Calculated properties

crystal  symmetry  theory  E_form [eV/atom]
tin ditelluride  P-3m1, #164  optB88-vdW  -0.13